First-principles data

Compound, Symmetry, Method, Remark, Bulk modulus divided by modulus of rigidity, Longitudinal wave velocity [km/s], Shear-wave speed c_s [km/s], Mean sound velocity v_m [km/s], Debye temp. [K], Minimum lattice thermal conductivity κ_min [W m-1 K-1]
Sr3Ge2As4, P2_1/c, r2SCAN+rVV10, -, 1.46, 4.41, 2.64, 2.92, 289, 0.60
BiMn2InO6, R3, r2SCAN+U, -, 2.26, 5.56, 2.93, 3.28, 428, 1.2
CaIrSb2, P4/nmm, r2SCAN meta-GGA, "metallic, and in good metals electrons carry most of the heat", 1.78, 3.69, 2.09, 2.32, 241, 0.53
Sc5Co2AgIn2, P4/mbm, r2SCAN meta-GGA, "metallic, and in good metals electrons carry most of the heat", 2.48, 4.69, 2.40, 2.69, 297, 0.73